DFT results

BaSe2S (#113) was studied in r2SCAN+rVV10 and r2SCAN, where its conduction-band Fröhlich electron–phonon coupling constant equals 1.50, its conduction-band polaron binding energy equals 25 meV, its effective mass of the electron polaron equals 0.63 mₑ, its hole Fröhlich coupling constant equals 2.68, its stabilisation energy of the hole polaron equals 46 meV and its hole polaron effective mass equals 3.9 mₑ. SrZrWO6 (#163) was studied in DFT-r2SCAN, where its conduction-band Fröhlich electron–phonon coupling constant equals 4.59, its conduction-band polaron binding energy equals 332 meV, its effective mass of the electron polaron equals 7.6 mₑ, its hole Fröhlich coupling constant equals 5.14, its stabilisation energy of the hole polaron equals 376 meV and its hole polaron effective mass equals 13 mₑ. Li2Sn(OH)6 (#14) was studied in DFT-r2SCAN, where its conduction-band Fröhlich electron–phonon coupling constant equals 2.03, its conduction-band polaron binding energy equals 155 meV, its effective mass of the electron polaron equals 0.74 mₑ, its hole Fröhlich coupling constant equals 7.34 and its ⟨ħω_LO⟩ equals 74 meV. Na2C3O2 (C2/c) was studied in DFT-r2SCAN, where its conduction-band Fröhlich electron–phonon coupling constant equals 6.84 and its ⟨ħω_LO⟩ equals 44 meV. Within r2SCAN+rVV10 and r2SCAN, Zn2GeTe4 (#121) is found to have a conduction-band Fröhlich electron–phonon coupling constant of 0.326, a conduction-band polaron binding energy of 7.2 meV, an effective mass of the electron polaron of 0.47 mₑ, a hole Fröhlich coupling constant of 0.428, a stabilisation energy of the hole polaron of 9.4 meV and a ⟨ħω_LO⟩ of 22 meV. Li3TaO4 (#31) was studied in DFT-r2SCAN, where its conduction-band Fröhlich electron–phonon coupling constant equals 1.84, its conduction-band polaron binding energy equals 162 meV, its effective mass of the electron polaron equals 1.0 mₑ and its ⟨ħω_LO⟩ equals 86 meV. Within DFT-r2SCAN, Cu2O (#63) is found to have a conduction-band Fröhlich electron–phonon coupling constant of 0.367, a conduction-band polaron binding energy of 17 meV, a hole Fröhlich coupling constant of 0.286, a stabilisation energy of the hole polaron of 14 meV and a ⟨ħω_LO⟩ of 46 meV. ZnIn3AsSe4 (P1) was studied in r2SCAN+rVV10 and r2SCAN, where its conduction-band Fröhlich electron–phonon coupling constant equals 0.326, its conduction-band polaron binding energy equals 8.2 meV, its effective mass of the electron polaron equals 0.12 mₑ, its hole Fröhlich coupling constant equals 0.731, its stabilisation energy of the hole polaron equals 19 meV and its ⟨ħω_LO⟩ equals 25 meV. Mg4ZnSe5 (#160) was studied in r2SCAN+rVV10 and r2SCAN, where its conduction-band Fröhlich electron–phonon coupling constant equals 0.659, its conduction-band polaron binding energy equals 26 meV, its effective mass of the electron polaron equals 0.22 mₑ, its hole Fröhlich coupling constant equals 1.73 and its stabilisation energy of the hole polaron equals 69 meV. Within DFT-r2SCAN, Mg2GaVO6 (R3) is found to have a conduction-band Fröhlich electron–phonon coupling constant of 3.41, a conduction-band polaron binding energy of 247 meV, a hole Fröhlich coupling constant of 4.30, a stabilisation energy of the hole polaron of 309 meV and a ⟨ħω_LO⟩ of 70 meV. Within r2SCAN+rVV10 and r2SCAN, CsNdS2 (P63/mmc) is found to have a conduction-band Fröhlich electron–phonon coupling constant of 1.99, a conduction-band polaron binding energy of 67 meV and an effective mass of the electron polaron of 0.79 mₑ. Within DFT-r2SCAN, SrBiO2(NO3) (#8) is found to have a conduction-band Fröhlich electron–phonon coupling constant of 5.94, a hole Fröhlich coupling constant of 5.20, a stabilisation energy of the hole polaron of 254 meV, a hole polaron effective mass of 11 mₑ and a ⟨ħω_LO⟩ of 45 meV. Sr2ScAlSe5 (Cmc21) was studied in r2SCAN+rVV10 and r2SCAN, where its conduction-band Fröhlich electron–phonon coupling constant equals 1.86, its conduction-band polaron binding energy equals 48 meV, its effective mass of the electron polaron equals 0.86 mₑ, its hole Fröhlich coupling constant equals 2.17, its stabilisation energy of the hole polaron equals 56 meV and its hole polaron effective mass equals 1.4 mₑ. Within r2SCAN+rVV10 and r2SCAN, YAlTe3 (#40) is found to have a conduction-band Fröhlich electron–phonon coupling constant of 0.962, a conduction-band polaron binding energy of 25 meV, an effective mass of the electron polaron of 0.58 mₑ, a hole Fröhlich coupling constant of 0.863, a stabilisation energy of the hole polaron of 22 meV and a hole polaron effective mass of 0.49 mₑ. Tm2O2S (#164) was studied in DFT-r2SCAN, where its conduction-band Fröhlich electron–phonon coupling constant equals 1.69, its conduction-band polaron binding energy equals 101 meV, its effective mass of the electron polaron equals 0.91 mₑ, its hole Fröhlich coupling constant equals 2.34 and its stabilisation energy of the hole polaron equals 142 meV. K2P2O5F2 (#15) was studied in DFT-r2SCAN, where its conduction-band Fröhlich electron–phonon coupling constant equals 3.70, its conduction-band polaron binding energy equals 162 meV, its effective mass of the electron polaron equals 1.3 mₑ, its hole Fröhlich coupling constant equals 19.6 and its ⟨ħω_LO⟩ equals 42 meV.